Calculated properties

Nb4C3N (space group Fmm2) by OFR2 => density of states within about 0.4 eV of the Fermi level 0.667 states/eV per atom, energy of mixing from NbN and NbC in the P-6m2 structure -14.46 meV/atom
Ni8Zn5HgGe2 (space group Cmmm), +1.6% biaxial strain in the (001) plane by PBEsol => density of states within about 0.4 eV of the Fermi level 0.490 states/eV per atom, energy relative to the unstrained cell 1.705 meV/atom, mean in-plane stress, positive in tension 2.072 GPa
CaLaPd2Al4 (space group Amm2) by r2SCAN => quadrupole coupling size (La) 65.6 MHz, highest NQR line (La) 13.3 MHz
NaSrAs (space group P-62m), at 600 K by r²SCAN+rVV10 => median free path (heat carriers) 10 nm, median speed (heat carriers) 2.4 km/s, median lifetime (heat carriers) 4.3 ps